Simulation summary

## KNO (C2/c)
r2SCAN results
remark: without LO-TO splitting
highest optical phonon frequency at Γ: 1343 cm⁻¹

## HfTiCN (P3m1)
PBEsol results
remark: without LO-TO splitting
highest optical phonon frequency at Γ: 662 cm⁻¹

## B1 hafnium(IV) carbide
PBEsol results
remark: without LO-TO splitting
highest optical phonon frequency at Γ: 450 cm⁻¹

## WMoN2 (Pmm2)
PET-OMat-S (machine-learned potential) results
remark: without LO-TO splitting
highest optical phonon frequency at Γ: 587 cm⁻¹